Task: estimate the r2SCAN+U result for Li2Ni3AsO8 (R-3).
Answer: magnetic moment 3.00 μB/formula unit

Task: estimate the r2SCAN+U result for Mg3V2O8 (Cmce).
Answer: total magnetic moment 0.00 μB per formula unit